First-principles data

Within r2SCAN, WPdPt [Cmcm, orthorhombic] is found to have a volume of the conventional unit cell of 179.8 Å³ and a number of atoms in the cell of 12.

Within r2SCAN, Sr3(BO3)As [P63/mmc, hexagonal] is found to have a unit-cell volume (Z = 2) of 313.9 Å³.

Within r²SCAN+rVV10, Ca16Mg7MnBi16 [P1, triclinic] is found to have a cell volume (40 atoms) of 1235 Å³.

Within rVV10, RbH2I [Pmmn, orthorhombic] is found to have a unit-cell volume (8 atoms) of 214.0 Å³ and a volume per atom of 26.75 Å³.

Within HSE06, Sc2SnP [R-3m, rhombohedral] is found to have a conventional cell volume (hexagonal axes) of 258.5 Å³ and a number of atoms in the cell of 12.

Within HSE06, NaAl(CO3)2 [R-3] is found to have a volume of the conventional unit cell (hexagonal axes, 30 atoms) of 295.8 Å³.

Within r²SCAN+rVV10, TaOF3 [I-4, tetragonal] is found to have a volume of the unit cell (40 atoms) of 519.2 Å³.

low-temperature Mn4Al11 was studied in r2SCAN, where its volume of the unit cell (15 atoms) equals 213.5 Å³.